DFT results

* Ba5Sb3H (I4/mcm): r2SCAN+rVV10 energy above hull 15 meV/atom, cohesive energy 3.64 eV/atom, density 5.15 g/cm³, formation energy with spin-orbit coupling -1.217 eV/atom
* TiSnP2O8 (P21/m): r2SCAN+rVV10 energy above hull 68 meV/atom, cohesive energy 5.66 eV/atom, density 3.77 g/cm³, formation energy with spin-orbit coupling -2.468 eV/atom
* magnesium gallium fluoride (MgGaF5) (C2221): r2SCAN energy above hull 17 meV/atom, cohesive energy 4.56 eV/atom, density 4.09 g/cm³
* cesium gold chloride (Cs4Au2Cl) (Fdd2): r2SCAN energy above hull 60 meV/atom, cohesive energy 2.35 eV/atom, density 4.26 g/cm³, formation energy with spin-orbit coupling -0.765 eV/atom
* C16H17N5O2 (Cc): r2SCAN+rVV10 energy above hull 209 meV/atom, cohesive energy 4.94 eV/atom, density 1.45 g/cm³
* In5BrCl4 (I4/m): r2SCAN+rVV10 energy above hull 85 meV/atom, cohesive energy 2.87 eV/atom, density 4.15 g/cm³
* SrTi(PO4)2 (C2/c): r2SCAN energy above hull 0.0 meV/atom, cohesive energy 5.95 eV/atom, density 3.47 g/cm³ [experiment: density = 3.492 g/cm³ (single crystal, 298 K, X-ray density, single-crystal X-ray diffraction)]
* SrMg30MnO32 (P4/mmm): r2SCAN+U energy above hull 47 meV/atom, density 3.73 g/cm³
* cobalt sulfarsenide (Pmn21): r2SCAN energy above hull 0.0 meV/atom, cohesive energy 4.00 eV/atom, density 6.25 g/cm³ [experiment: CoAsS (cobaltite, Pca21): density = 6.33 g/cm³ (from specific gravity)]
* lead lutetium gold sulfide (PbLuAuS3) (Cmcm): r2SCAN energy above hull 28 meV/atom, cohesive energy 4.44 eV/atom, density 7.64 g/cm³, formation energy with spin-orbit coupling -1.153 eV/atom
* Ba2PuS6 (P42/nmc): r2SCAN+rVV10 energy above hull 0.0 meV/atom, cohesive energy 4.74 eV/atom, density 5.11 g/cm³, formation energy with spin-orbit coupling -1.781 eV/atom
* Cu2P7 (C2/m): r2SCAN energy above hull 0.0 meV/atom, cohesive energy 3.65 eV/atom, density 3.57 g/cm³
* Cu5Cr2O18P4 (C2/m): r2SCAN+U energy above hull 0.0 meV/atom, density 4.37 g/cm³
* mercury iridium sulfide (HgIr2S4) (Fd-3m): r2SCAN energy above hull 0.0 meV/atom, cohesive energy 4.26 eV/atom, density 8.82 g/cm³, formation energy with spin-orbit coupling -0.481 eV/atom
* Ag2CaSiS4 (I222): r2SCAN energy above hull 32 meV/atom, cohesive energy 3.99 eV/atom, density 4.03 g/cm³
* RbCdGaF6 (Imma): r2SCAN energy above hull 19 meV/atom, cohesive energy 3.93 eV/atom, density 4.53 g/cm³